Calculated properties

| formula | space group | theory | result |
|---|---|---|---|
| Sc2CaSi2O8 | No. 165 | MACE-MPA-0 (machine-learned potential) | volume of the unit cell (26 atoms) 388.6 Å³ |
| B2 PtSc | No. 221 | r²SCAN | conventional cell volume (2 atoms) 35.47 Å³; volume per atom 17.73 Å³ |
| Au2LiCsF8 | No. 44 | GGA-PBEsol | unit cell volume 432.5 Å³; number of formula units Z 2 |
| ZnSrBaTeO6 | No. 8 | GGA-PBEsol | cell volume V 259.1 Å³; number of formula units Z 2 |
| FeCaSrBaO5 | No. 44 | PET-OMat-S (machine-learned potential) | unit cell volume (18 atoms) 264.3 Å³ |
| trimanganese silicide (Mn3Si) | No. 139 | r²SCAN | volume of the unit cell (8 atoms) 96.24 Å³ |
| SrAg2S2 | P-3m1 | PET-OMAD-S (machine-learned potential) | cell volume V (Z = 1) 106.3 Å³ |
| Ti2Ge2SeS | P4mm | DFT-LDA | cell volume V (6 atoms) 93.31 Å³; volume per atom 15.55 Å³ |
| In4Sr5 | No. 62 | r²SCAN | unit cell volume (36 atoms) 1392 Å³ |
| Hf2CuYN4 | No. 63 | HSE | unit-cell volume 384.1 Å³; number of formula units Z 4 |
| Ag2AuNi | No. 160 | HISS | volume of the conventional unit cell (hexagonal axes) 196.0 Å³; number of formula units Z 3 |
| Fe3DyB2 | No. 191 | GGA-PBEsol | cell volume V 63.43 Å³; number of atoms in the cell 6; volume per atom 10.57 Å³ |
| MoSnNa2N4 | No. 82 | HSE | volume of the conventional unit cell (16 atoms) 247.3 Å³; volume per atom 15.45 Å³ |
| BaAl2SnO6 | P4/mmm | rSCAN | cell volume (Z = 1) 105.8 Å³ |
| Fe6Co7Ni10Si7O40 | No. 8 | r²SCAN | cell volume V 1354 Å³; number of formula units Z 2 |
| LiGdC2N4 | No. 11 | r²SCAN | unit cell volume (16 atoms) 186.7 Å³ |